Computed values

compound & space group & case & theory & result \\
\hline
SrScAsH$_2$ & Cmcm & - & r²SCAN & principal EFG component V$_{zz}$ at the H site 0.27 ×10²¹ V/m²; H quadrupolar asymmetry parameter η$_Q$ 0.03; absolute value of eQV_zz/h at the hydrogen nucleus 0.019 MHz; highest ν$_{NQR}$(H) 0.014 MHz \\
LiAcOTe & P4/nmm & - & r²SCAN shifted to the HSE06 gap & threshold energy for direct absorption of 1 per micrometer 3.84 eV; calculated energy difference ΔE (absorption onset minus band gap) 0.73 eV; threshold energy for direct absorption of 10 per micrometer 4.11 eV; α at 589 nm (direct transitions only) 0.00 per μm; ideal solar cell efficiency η (thickness L = 0.5 μm, direct absorption) 0.3 % \\
CdPtRh$_2$O$_6$ & Cmmm & - & r²SCAN & bulk modulus 213 GPa \\
SrTi(BO3)2 & R-3 & - & r²SCAN & highest longitudinal-optic (LO) polar mode frequency 1400 cm⁻¹ \\
LiMgIr$_4$Sn$_4$ & Pmm2 & -0.75% biaxial strain parallel to (001) & r²SCAN & distance from Mg to its farthest first-shell neighbor 3.313 Å; out-of-plane strain ε$_⊥$ for the (001) orientation 0.978 % \\
La$_2$PdPt & R-3m & - & r²SCAN & ⟨V$_{Bader}$⟩(La) 22.5 Å^3; ⟨V$_{Bader}$⟩(Pd) 31.3 Å^3; ⟨V$_{Bader}$⟩(Pt) 32.5 Å^3 \\
BaPdTe & I4$_1$md & - & HSE06 & calculated electronic band gap 1.1 eV \\
Sr$_3$Al$_2$PuO$_9$ & P-3m1 & - & r²SCAN & electron mass m* in the basal (ab) plane 11 m_e; electron effective mass along c 32 m_e \\
BaLaCuSe3 & Pnma & (101) surface & r²SCAN+rVV10 & surface ionization potential 4.8 eV \\
Hf$_2$AlO & P6$_3$/mmc & - & LDA & density of states N(E) averaged over approximately E$_F$ ± 0.2 eV 0.541 states/eV per atom \\
Hf$_3$PtS$_3$Se$_5$ & P3m1 & +2% equibiaxial strain in (0001), other strain components zero & HISS+SOC & calculated electronic band gap 1.1 eV \\
La$_8$SiTe$_4$S$_3$ & R-3m & - & r²SCAN+rVV10 & DOS(E$_F$) 0.47 per eV per atom \\
LaPdAs & P6$_3$/mmc & - & r²SCAN & mean net atomic charge of La from Bader analysis 1.66 e; mean net atomic charge of Pd from Bader analysis -0.66 e; mean net atomic charge of As from Bader analysis -1.00 e \\
V3O(PO4)3 & P21/m & - & r²SCAN+U & energy above the hull (EAH) 48 meV atom⁻¹; mass density 3.15 g/cc \\
Cu2Au & Pnma & - & r²SCAN & ⟨V$_{Bader}$⟩(Cu) 11.3 Å^3; ⟨V$_{Bader}$⟩(Au) 18.1 Å^3 \\
SrPdIn2Ge & I4mm & - & r²SCAN & unscreened free-electron (Drude) plasma energy 5.04 eV; unscreened plasma energy (minimum over polarisation directions) 4.89 eV; lowest plasmon frequency 12.27 eV; solar absorptance of an opaque sample 44 %; visible light transmittance of a 10 nm film 16 %; hyperbolic window width 0.00 eV \\
TiMo$_2$Ru$_3$ & P-6m2 & - & TASK & calculated electronic band gap 0.0 eV \\
Ba$_2$Ca$_5$ & R-3m & - & r²SCAN & G 8.0 GPa; modulus of elasticity in tension 20.1 GPa; negative ratio of transverse to axial strain 0.26; mass density 2.34 g/cc; bulk modulus −V(∂P/∂V) 13.8 GPa; universal elastic anisotropy index 3.3 \\
Sr$_3$CaIr & C2/c & - & r²SCAN+rVV10 & D(E$_F$) with spin-orbit interaction 0.56 per eV per atom \\
RbLuBeSe$_3$ & Cmcm & - & r²SCAN+rVV10 shifted to the HSE06 gap & refractive index for 589 nm light polarised parallel to the a-axis 2.42; RI at 589 nm (along b) 2.27; refractive index for 589 nm light polarised parallel to the c-axis 2.40 \\
SrMgIn$_3$ & F222 & - & HSE06 & Debye temperature (elastic) 248.6 K \\
C$_6$H$_7$ClN$_4$O$_2$ & C2/c & - & r²SCAN+rVV10 & energy above the hull (EAH) 422 meV atom⁻¹; cohesive energy (E$_{coh}$) 4.55 eV/atom; mass density 1.74 g/cc \\
GaAl$_3$N$_4$ & P-43m & +0.75% biaxial strain parallel to (001) & r²SCAN & mass density 4.000 g/cc; average nearest-neighbour interatomic distance 1.903 Å; shortest Al nearest-neighbour distance 1.895 Å; distance from Al to its farthest first-shell neighbor 1.895 Å; out-of-plane strain ε$_⊥$ for the (001) orientation -0.811 % \\
MnFeSi$_5$ & P2$_1$/m & - & r²SCAN & volume 14 Å³/atom \\